First-principles data

Crystal & Symmetry & Functional & Mean Bader charge (Zr) [e] & Mean Bader charge (Mn) [e] & Mean Bader charge (Pd) [e] \\
\hline
Pd$_{6}$MnZr & P4/mmm & r2SCAN meta-GGA & 1.82 & 0.94 & -0.46 \\